At the HSE level, Sc on Ga's site next to Si on Ga's site in wurtzite GaN in P63mc shows a total spin moment for q = +1 of 0 μ_B.

According to HSE, N on Si's site next to interstitial C in diamond cubic Si in Fd-3m has a total spin moment for q = +1 of 0 μ_B, a total spin moment for q = 0 of 1 μ_B and a total spin moment for q = -1 of 0 μ_B.